Ca2V2O7 (Pnma) | r2SCAN+U | cell volume: 640.2 Å³ | number of atoms in the cell: 44
CaPb2P2 (P63/mmc) | r2SCAN+rVV10 | cell volume (Z = 2): 296.1 Å³ | volume per atom: 29.61 Å³
K2Tl2V2O7 (P-3m1) | DFT-r2SCAN | cell volume: 230.1 Å³ | number of formula units Z: 1
NaPb2IO6 (P21/c) | DFT-r2SCAN | cell volume (Z = 2): 282.2 Å³
Rb2LaYTe4 (P2/m) | DFT (LDA) | cell volume (Z = 1): 289.5 Å³ | volume per atom: 36.19 Å³
Tl3MnO6 (Ibca) | r2SCAN+U+rVV10 | cell volume: 1088 Å³ | number of formula units Z: 8
CaHg2Zn2S5 (R3m) | PET-MAD-S 1.6 (machine-learned potential) | cell volume (hexagonal axes, 30 atoms): 727.2 Å³
SrMgCd2Zn2 (P-3m1) | DFT-PBEsol | cell volume: 135.6 Å³ | number of atoms in the cell: 6 | volume per atom: 22.59 Å³
mercuric fluoride (HgF2) (P42/mnm) | DFT-r2SCAN | cell volume (6 atoms): 100.1 Å³
Au2In2Sn (P3m1) | DFT-r2SCAN | cell volume (Z = 1): 122.1 Å³ | volume per atom: 24.42 Å³
ZrTaSi2 (R-3m) | PET-MAD-S 1.6 (machine-learned potential) | cell volume (hexagonal axes): 215.4 Å³ | number of atoms in the cell: 12
Ta3W6Nb2Mo (Immm) | DFT-PBEsol | cell volume: 391.1 Å³ | number of formula units Z: 2
ordered In0.25Al0.75As (Amm2) | DFT-r2SCAN | cell volume: 386.5 Å³ | number of atoms in the cell: 16 | volume per atom: 24.16 Å³
La3TaO7 (C2221) | DFT-r2SCAN | cell volume (44 atoms): 670.1 Å³
CaMo2O7 (P21) | DFT-HSE06 | cell volume (Z = 2): 380.6 Å³
Ru3Pt (Immm) | PET-OMat-S (machine-learned potential) | cell volume: 118.4 Å³ | number of atoms in the cell: 8 | volume per atom: 14.81 Å³